Computed values

Within BEEF-vdW, strontium zincate (Cmcm) is found to have a conventional cell volume (Z = 4) of 233.2 Å³.

Within PET-OMat-S (machine-learned potential), WMo2CrN4 (P3m1) is found to have a unit cell volume (Z = 1) of 77.47 Å³.

KAlSeTe (Cc) was studied in HSE06, where its unit cell volume equals 525.2 Å³, its number of formula units Z equals 4 and its volume per atom equals 32.82 Å³.

Within SevenNet-0 (machine-learned potential), Na2CoGaO4 (P-3m1) is found to have a cell volume (8 atoms) of 84.93 Å³.

Within GFN1-xTB (tight binding), Al3PAs2 (C2/m) is found to have a unit-cell volume (Z = 2) of 200.0 Å³.

ZnIr2Sn2 (P-3m1) was studied in r2SCAN, where its volume of the conventional unit cell equals 90.41 Å³ and its number of atoms in the cell equals 5.

Within r²SCAN+U, YBi3O6 (P2/c) is found to have a conventional cell volume (Z = 2) of 345.0 Å³.

Within r2SCAN, V2MnAl (P4_2/mmc) is found to have a unit cell volume of 101.1 Å³, a number of atoms in the cell of 8 and a volume per atom of 12.63 Å³.